First-principles data

At the r2SCAN level, Ba7Sr8 (P4_2/mnm) shows an electrons per atom (filled shells, Ba 5p) of 6.0 and a band centre from the valence band top (filled shells, Ba 5p) of -14.77 eV.
According to r2SCAN+rVV10, NaTlThCl6 (P-31c) has an electrons per atom (filled shells, Tl 6s) of 2.0, a band centre from the valence band top (filled shells, Tl 6s) of -2.70 eV, an electrons per atom (filled shells, Tl 6p) of 0.7, an electrons per atom (filled shells, Th 6d) of 2.0, an electrons per atom (filled shells, Th 5f) of 0.6 and a band centre from the valence band top (filled shells, Th 5f) of -1.58 eV.
At the r2SCAN level, La7Pd5In6Ge3 (P-6) shows an electrons per atom (filled shells, In 5s) of 1.1, a band centre from the Fermi level (filled shells, In 5s) of -5.55 eV, an electrons per atom (filled shells, In 5p) of 2.0, a band centre from the Fermi level (filled shells, In 5p) of -2.19 eV, an electrons per atom (filled shells, Ge 4s) of 1.3 and a band centre from the Fermi level (filled shells, Ge 4s) of -8.47 eV.
According to r2SCAN, L21 CeAu2In has an electrons per atom (filled shells, Ce 5d) of 2.4, a band centre from the Fermi level (filled shells, Ce 5d) of -2.90 eV, an electrons per atom (filled shells, Ce 4f) of 1.1, a band centre from the Fermi level (filled shells, Ce 4f) of -0.45 eV, an electrons per atom (filled shells, Au 5d) of 9.6 and a band centre from the Fermi level (filled shells, Au 5d) of -4.60 eV.
According to r2SCAN+rVV10, C12H12CuN10O6 (P-1) has an electrons per atom (filled shells, N 2p) of 2.9, a band centre from the valence band top (filled shells, N 2p) of -5.65 eV, an electrons per atom (filled shells, H 1s) of 0.7 and a band centre from the valence band top (filled shells, H 1s) of -5.88 eV.
According to r2SCAN, Sc2AgGa2 (P4/mbm) has an electrons per atom (filled shells, Sc 3d) of 1.8, a band centre from the Fermi level (filled shells, Sc 3d) of -1.50 eV, an electrons per atom (filled shells, Ag 4d) of 9.7, a band centre from the Fermi level (filled shells, Ag 4d) of -5.25 eV, an electrons per atom (filled shells, Ga 4s) of 1.2 and a band centre from the Fermi level (filled shells, Ga 4s) of -6.66 eV.
At the r2SCAN level, AcZrSbO6 (P-31c) shows an electrons per atom (filled shells, Ac 6d) of 0.9, a band centre from the valence band top (filled shells, Ac 6d) of -2.17 eV, an electrons per atom (filled shells, Ac 5f) of 0.4, a band centre from the valence band top (filled shells, Ac 5f) of -1.55 eV, an electrons per atom (filled shells, Zr 4d) of 1.7 and a band centre from the valence band top (filled shells, Zr 4d) of -2.57 eV.
According to r2SCAN, Y6Cu2Al (Immm) has an electrons per atom (filled shells, Y 4d) of 2.1, a band centre from the Fermi level (filled shells, Y 4d) of -1.35 eV, an electrons per atom (filled shells, Cu 3d) of 9.7, a band centre from the Fermi level (filled shells, Cu 3d) of -3.40 eV, an electrons per atom (filled shells, Al 3p) of 2.6 and a band centre from the Fermi level (filled shells, Al 3p) of -1.63 eV.
At the r2SCAN+rVV10 level, Na6PbI8 (Fm-3m) shows an electrons per atom (filled shells, Pb 6s) of 2.0, a band centre from the valence band top (filled shells, Pb 6s) of -6.66 eV, an electrons per atom (filled shells, Pb 6p) of 1.6, an electrons per atom (filled shells, I 5p) of 5.6 and a band centre from the valence band top (filled shells, I 5p) of -1.38 eV.
At the r2SCAN+U level, Mn3Cr4CmO12 (Im-3) shows an electrons per atom (filled shells, Mn 3d) of 4.9, a band centre from the valence band top (filled shells, Mn 3d) of -4.29 eV, an electrons per atom (filled shells, Cr 3d) of 4.1, a band centre from the valence band top (filled shells, Cr 3d) of -2.72 eV, an electrons per atom (filled shells, Cm 6d) of 1.1 and a band centre from the valence band top (filled shells, Cm 6d) of -4.28 eV.
At the r2SCAN level, Ni2PdGa2 (P4/mbm) shows an electrons per atom (filled shells, Ni 3d) of 8.9, a band centre from the Fermi level (filled shells, Ni 3d) of -1.89 eV, an electrons per atom (filled shells, Pd 4d) of 9.3, a band centre from the Fermi level (filled shells, Pd 4d) of -2.91 eV, an electrons per atom (filled shells, Ga 4s) of 1.1 and a band centre from the Fermi level (filled shells, Ga 4s) of -7.38 eV.
According to r2SCAN, bcc copper has an electrons per atom (filled shells, Cu 3d) of 9.8 and a band centre from the Fermi level (filled shells, Cu 3d) of -3.00 eV.
According to r2SCAN, Sc5Rh4Zn (P4/mmm) has an electrons per atom (filled shells, Sc 3d) of 1.8, a band centre from the Fermi level (filled shells, Sc 3d) of -2.45 eV, an electrons per atom (filled shells, Rh 4d) of 8.4, a band centre from the Fermi level (filled shells, Rh 4d) of -2.91 eV, an electrons per atom (filled shells, Zn 3d) of 9.9 and a band centre from the Fermi level (filled shells, Zn 3d) of -7.32 eV.
At the r2SCAN level, Ag10Si4O13 (P-1) shows an electrons per atom (filled shells, Ag 4d) of 9.8, a band centre from the valence band top (filled shells, Ag 4d) of -2.50 eV, an electrons per atom (filled shells, Si 3p) of 0.9, a band centre from the valence band top (filled shells, Si 3p) of -5.54 eV, an electrons per atom (filled shells, O 2p) of 5.2 and a band centre from the valence band top (filled shells, O 2p) of -4.00 eV.
At the r2SCAN level, Ca4CuGa3 (Pmm2) shows an electrons per atom (filled shells, Cu 3d) of 9.8, a band centre from the Fermi level (filled shells, Cu 3d) of -3.09 eV, an electrons per atom (filled shells, Ga 4s) of 1.5, a band centre from the Fermi level (filled shells, Ga 4s) of -6.00 eV, an electrons per atom (filled shells, Ga 4p) of 3.0 and a band centre from the Fermi level (filled shells, Ga 4p) of -1.65 eV.
At the r2SCAN level, In2S3 (I41/amd) shows an electrons per atom (filled shells, In 5s) of 0.9, a band centre from the valence band top (filled shells, In 5s) of -5.84 eV, an electrons per atom (filled shells, In 5p) of 1.5, an electrons per atom (filled shells, S 3p) of 4.7 and a band centre from the valence band top (filled shells, S 3p) of -2.09 eV.